Simulation summary

We ran DFT-r2SCAN on Ba4Sr3Ca (C2/m) and found that its mean net atomic charge of Ba from Bader analysis is 0.27 e, its mean net atomic charge of Sr from Bader analysis is -0.01 e and its mean net atomic charge of Ca from Bader analysis is -1.04 e.
We ran r2SCAN+rVV10 on cubic dipotassium polonide (Fm3̄m) and found that its mean net atomic charge of K from Bader analysis is 0.77 e and its mean net atomic charge of Po from Bader analysis is -1.53 e.
When tetragonal PdAuZn (I4mm) is calculated with DFT-r2SCAN, the mean net atomic charge of Pd from Bader analysis is -0.23 e, the mean net atomic charge of Au from Bader analysis is -0.35 e and the mean net atomic charge of Zn from Bader analysis is 0.59 e.
When La2Ag3Sn2 (C2/m) is calculated with DFT-r2SCAN, the mean net atomic charge of La from Bader analysis is 1.46 e, the mean net atomic charge of Ag from Bader analysis is -0.52 e and the mean net atomic charge of Sn from Bader analysis is -0.68 e.
When monoclinic Ti₂NbSe₄ (C2/m) is calculated with DFT-r2SCAN, the mean net atomic charge of Ti from Bader analysis is 1.53 e, the mean net atomic charge of Nb from Bader analysis is 1.33 e and the mean net atomic charge of Se from Bader analysis is -1.10 e.
When K2Y2NpSe6 (C2/m) is calculated with r2SCAN+rVV10, the mean net atomic charge of K from Bader analysis is 0.82 e, the mean net atomic charge of Y from Bader analysis is 1.97 e, the mean net atomic charge of Np from Bader analysis is 1.92 e and the mean net atomic charge of Se from Bader analysis is -1.25 e.
We ran DFT-r2SCAN on cubic ScCoPdAl (F4̄3m) and found that its mean net atomic charge of Sc from Bader analysis is 1.55 e, its mean net atomic charge of Co from Bader analysis is -0.89 e, its mean net atomic charge of Pd from Bader analysis is -1.88 e and its mean net atomic charge of Al from Bader analysis is 1.22 e.
When Cs2CaCe2Se6 (C2/m) is calculated with r2SCAN+rVV10, the mean net atomic charge of Cs from Bader analysis is 0.80 e, the mean net atomic charge of Ca from Bader analysis is 1.50 e, the mean net atomic charge of Ce from Bader analysis is 1.86 e and the mean net atomic charge of Se from Bader analysis is -1.14 e.
We ran DFT-r2SCAN on EuNi5In (R-3m) and found that its mean net atomic charge of Eu from Bader analysis is 1.29 e, its mean net atomic charge of Ni from Bader analysis is -0.31 e and its mean net atomic charge of In from Bader analysis is 0.25 e.
When SrZn3 (Cmcm) is calculated with DFT-r2SCAN, the mean net atomic charge of Sr from Bader analysis is 1.33 e and the mean net atomic charge of Zn from Bader analysis is -0.44 e.
When trigonal Li₂PaBr₆ (P3̄1m) is calculated with r2SCAN+rVV10, the mean net atomic charge of Li from Bader analysis is 0.91 e, the mean net atomic charge of Pa from Bader analysis is 2.32 e and the mean net atomic charge of Br from Bader analysis is -0.69 e.
We ran DFT-r2SCAN on triclinic LaNpO₄(OH)₂ (P1̄) and found that its mean net atomic charge of La from Bader analysis is 2.30 e, its mean net atomic charge of Np from Bader analysis is 2.97 e, its mean net atomic charge of O from Bader analysis is -1.08 e and its mean net atomic charge of H from Bader analysis is 0.60 e.
When cubic Y₂Rh₂O₇ (Fd3̄m) is calculated with DFT-r2SCAN, the mean net atomic charge of Y from Bader analysis is 2.26 e, the mean net atomic charge of Rh from Bader analysis is 1.67 e and the mean net atomic charge of O from Bader analysis is -1.12 e.
When tetragonal Zr₅Ru₃ (P4/mmm) is calculated with DFT-r2SCAN, the mean net atomic charge of Zr from Bader analysis is 1.04 e and the mean net atomic charge of Ru from Bader analysis is -1.65 e.
When trigonal Cs₂CaMnBr₆ (P3̄m1) is calculated with r2SCAN+U+rVV10, the mean net atomic charge of Cs from Bader analysis is 0.87 e, the mean net atomic charge of Ca from Bader analysis is 1.52 e, the mean net atomic charge of Mn from Bader analysis is 1.33 e and the mean net atomic charge of Br from Bader analysis is -0.77 e.
We ran DFT-r2SCAN on tetragonal Hf₂Ru₅SiB₂ (P4/mbm) and found that its mean net atomic charge of Hf from Bader analysis is 1.74 e, its mean net atomic charge of Ru from Bader analysis is -0.62 e, its mean net atomic charge of Si from Bader analysis is 0.37 e and its mean net atomic charge of B from Bader analysis is -0.36 e.
When hexagonal V₃GeC₂ (P6₃/mmc) is calculated with DFT-r2SCAN, the mean net atomic charge of V from Bader analysis is 1.38 e, the mean net atomic charge of Ge from Bader analysis is -0.75 e and the mean net atomic charge of C from Bader analysis is -1.70 e.
We ran DFT-r2SCAN on tetragonal TmCuAs₂ (P4/nmm) and found that its mean net atomic charge of Tm from Bader analysis is 1.70 e, its mean net atomic charge of Cu from Bader analysis is 0.11 e and its mean net atomic charge of As from Bader analysis is -0.90 e.
We ran DFT-r2SCAN on monoclinic Ti₆Nb₂Al (C2/m) and found that its mean net atomic charge of Ti from Bader analysis is 0.50 e, its mean net atomic charge of Nb from Bader analysis is -1.12 e and its mean net atomic charge of Al from Bader analysis is -0.76 e.
When Cr2IrB2 (Immm) is calculated with DFT-r2SCAN, the mean net atomic charge of Cr from Bader analysis is 1.05 e, the mean net atomic charge of Ir from Bader analysis is -1.13 e and the mean net atomic charge of B from Bader analysis is -0.49 e.
We ran DFT-r2SCAN on hexagonal Sr₃AgAl₃Ge₂ (P6̄2m) and found that its mean net atomic charge of Sr from Bader analysis is 1.30 e, its mean net atomic charge of Ag from Bader analysis is -1.40 e, its mean net atomic charge of Al from Bader analysis is 0.31 e and its mean net atomic charge of Ge from Bader analysis is -1.73 e.
When hexagonal Bi₂Cu₂Al₂S₃Cl₈ (P6₃/m) is calculated with r2SCAN+rVV10, the mean net atomic charge of Bi from Bader analysis is 1.43 e, the mean net atomic charge of Cu from Bader analysis is 0.56 e, the mean net atomic charge of Al from Bader analysis is 2.46 e, the mean net atomic charge of S from Bader analysis is -0.82 e and the mean net atomic charge of Cl from Bader analysis is -0.80 e.
When triclinic BaSiAs₃ (P1) is calculated with r2SCAN+rVV10, the mean net atomic charge of Ba from Bader analysis is 1.41 e, the mean net atomic charge of Si from Bader analysis is 1.18 e and the mean net atomic charge of As from Bader analysis is -0.86 e.
When monoclinic Rb₂AgF₃ (C2/c) is calculated with DFT-r2SCAN, the mean net atomic charge of Rb from Bader analysis is 0.89 e, the mean net atomic charge of Ag from Bader analysis is 0.66 e and the mean net atomic charge of F from Bader analysis is -0.81 e.